DFT results

We ran DFT (PBEsol) on the yttrium germanide YGe₂ (P6/mmm) and found that its unit cell volume is 62.76 Å³ and its number of atoms in the cell is 3.
When the sodium manganese tin sulfide Na₂MnSnS₄ (I4̄) is calculated with r2SCAN meta-GGA, the unit cell volume (16 atoms) is 405.3 Å³.
We ran SevenNet-l3i5 (machine-learned potential) on Ge2 La2 O1 Y2 (I4/mmm) and found that its unit cell volume (Z = 2) is 343.0 Å³.
We ran PET-OMat-S (machine-learned potential) on Co3 Ge2 Mo1 Si2 (P1) and found that its unit cell volume is 102.8 Å³, its number of formula units Z is 1 and its volume per atom is 12.85 Å³.